formula & symmetry & case & functional & remark & calculated bandgap [eV] \\
\hline
La₂SiC & P1 & - & r²SCAN & - & 0.0 \\
RbNiF₆ & R3̄m & in the RbPdF₆ lattice & LDA & - & 0.0 \\
BaCeCl₆ & C2/m & - & HSE06 & - & 3.0 \\
ScGaAl & P6₃/mmc & - & r²SCAN & - & 0.0 \\
NbMn₂Ga & Fm3̄m & spin-restricted & PBEsol & - & 0.0 \\
EuBr2 & P-3m1 & - & HSE06 & - & 3.2 \\
Ag2Ni5 & I4/mmm & - & HSE06 & doubtful: the cell isn't fully relaxed & 0.0 \\
CdBeTe2 & Pna21 & - & HSE06+D3 & - & 2.7 \\
Co2Ag2CuRh & C2/m & - & HSE06 & - & 0.0 \\
Y₅AgSe₄ & C2/m & - & HSE06 & - & 0.0 \\
TlNb(PO₄)₂ & C2/m & - & HSE06 & - & 3.8 \\
AgScSe₂ & P3m1 & - & r2SCANh & - & 2.1 \\